KCuAlF6 in Pnma by r²SCAN (remark: elastically unstable) -> elastic constant (C44) 4.0 GPa, elastic constant (C55) 32.6 GPa, elastic constant (C66) -4.3 GPa
La(OH)2I in P21/m by r2SCAN shifted to the HSE06 gap + SOC -> refractive index at long wavelengths 2.01, electronic permittivity 4.03, refractive index at 589 nm 2.06, birefringence at long wavelengths 0.066, birefringence at 589 nm 0.072, Abbe number 27